First-principles data

| formula | space group | theory | result |
|---|---|---|---|
| Sr$_4$ZnCdPb$_4$O$_2$S$_{12}$ | P-4 | HSE06 hybrid DFT | cell volume V 634.8 Å³; number of formula units Z 1 |
| CdFeNbO$_5$ | C2/c | PBE+U | cell volume V (Z = 4) 437.8 Å³; volume per atom 13.68 Å³ |
| Ca$_4$Sn$_2$TeSe$_5$ | C2/m | MACE-MPA-0 (machine-learned potential) | cell volume V 682.2 Å³; number of formula units Z 2 |
| Ti$_2$Sn | I4/mmm | HSE06 hybrid DFT | cell volume V 108.0 Å³; number of formula units Z 2; volume per atom 18.00 Å³ |